Simulation summary

We ran r²SCAN+rVV10 on AlMnLa3Se7 (P63, No. 173) and found that its square root of the per-axis mean-square displacement (MSD) of La at 0 K is 0.038 Å, its square root of the per-axis mean-square displacement (MSD) of Mn at 0 K is 0.051 Å, its square root of the per-axis mean-square displacement (MSD) of Al at 0 K is 0.051 Å and its square root of the per-axis mean-square displacement (MSD) of Se at 0 K is 0.043 Å. We ran r2SCAN on CuIrSc2 (Fm-3m, No. 225) ((110)-plane biaxial strain: +1.6%) and found that its minimum optical phonon frequency ω_min at the Γ point (imaginary modes negative) is 92.10 cm-1. We ran r²SCAN with HSE06 band edges on Hf vacancy in Y2Hf2O5Se2 (I4/mmm) (in the growth that favours it most) (remark: further charges may be stable) and found that its formation energy ΔEf with the Fermi level at the center of the bandgap is 3.16 eV. When MgHg3Te4 (P-43m) is calculated with HSE06, the calculated band gap Eg is 0.77 eV. We ran r2SCAN on FeAsSe (P21/c, No. 14) and found that its electronic part of the relative permittivity (εel) is 23.0, its vibrational part of the static dielectric constant is 10.4, its refractive index is 4.80, its birefringence Δn is 0.062, its reflectivity below the band gap is 0.429 and its high-frequency polarizability α∞ is 9.89 Å³ per formula unit. We ran r²SCAN + spin-orbit coupling on Zn4RbP3 (P4/mmm, No. 123) (remark: The undoped crystal's own electrons and holes change the coefficient by 10 μV/K or more up to 10¹⁹ per cm³ at 600 K and up to 10²⁰ at 900 K, and the second set's often at heavier doping and lower temperature too. Those values, of which some even have their sign reversed, hang on the gap, and on giving electrons and holes the same relaxation time. r2SCAN usually makes a gap too narrow. HSE06 gives these bands a gap of 0.96 eV) and found that its intrinsic Seebeck coefficient at 300 K with DOS scattering is -787 μV/K, its intrinsic Seebeck coefficient at 600 K with DOS scattering is -436 μV/K and its intrinsic Seebeck coefficient at 900 K with DOS scattering is -306 μV/K. When CuZr4P (P4/mcc, No. 124) is calculated with r2SCAN, the ρ (I ∥ a) at 300 K is 87 μΩ-cm and the c-axis resistivity at 300 K is 43 μΩ-cm. When antisite Se on the Mo sublattice in molybdenum sulfide selenide (P-3m1, No. 164) is calculated with DD-RSH-CAM, the acceptor level (0/-) above Ev is 0.66 eV and the acceptor level (0/-) below Ec is 0.58 eV. We ran r2SCAN on NaSi2N3 (Cmc21) and found that its average electron effective mass is 0.41 m_0. When YSrGe3 (Cmcm, No. 63) is calculated with r2SCAN, the DOS at the Fermi level is 0.43 per eV per atom. When Ga5CuS8 (P-42m, No. 111) is calculated with r2SCAN, the K0 is 53 GPa. When MgCu5Zn2 (Immm) is calculated with r2SCAN, the DOS at the Fermi level is 0.29 per eV per atom. We ran r²SCAN+rVV10 on C4H4AgN3O2 (Pca21, No. 29) and found that its formation energy from the elements is -0.24 eV per atom. When a K2GeAs2(110) slab (Ibam, No. 72) (terminated by K over As) is calculated with r²SCAN+rVV10, the surface energy is 0.33 J/m^2. When Ir3Rb2CsS6 (Cm, No. 8) is calculated with PBEsol (remark: doubtful), the average electron effective mass is 0.44 m_0. We ran r2SCAN on Pt2Sc2Ge3 (Cmcm, No. 63) and found that its maximum ρλ over the transport axes is 58.5 ×10⁻¹⁶ Ω m². When Cr2GaNaO8 (C2/m, No. 12) is calculated with PBEsol, the calculated band gap Eg is 2.12 eV. When the (100) surface of CoPdSi (P4/nmm) (7.0 Å film) is calculated with r2SCAN, the mean nearest-neighbour distance is 2.293 Å, the separation of the film's two opposite outermost atomic planes is 5.391 Å and the closest atom–atom distance is 2.225 Å. We ran r²SCAN+rVV10 with HSE06 band edges on Hg on Ag's site in Ag2HgSnSe4 (Pmn21) (in the growth that favours it most) and found that its formation energy ΔEf with the Fermi level at the center of the bandgap is -0.03 eV. We ran r²SCAN shifted to the HSE06 gap on sodium monouranate (Pccn, No. 56) and found that its refractive index in the long-wavelength limit is 1.86, its electronic part of the relative permittivity (εel) is 3.46, its n at 589 nm is 1.90, its birefringence Δn at long wavelengths is 0.010, its optical anisotropy Δn (589 nm) is 0.011 and its νd is 26. When AlCu2Se2S (Cc, No. 9) (temp. 300 K) is calculated with r2SCAN, the median MFP of heat-carrying phonons is 200 nm, the median vg of heat-carrying phonons is 2.4 km s⁻¹ and the thermal-conductivity-weighted median phonon lifetime is 64 ps. We ran r2SCAN on WScBa2O5N (I4mm, No. 107) and found that its calculated min. direct gap is 2.42 eV. When NpAc2Rb3Se6 (C2/m, No. 12) is calculated with r²SCAN+rVV10, the average electron effective mass is 0.62 m_0. When Na3AgI3Br (Pm-3m) is calculated with HSE06, the average electron effective mass is 0.24 m_0.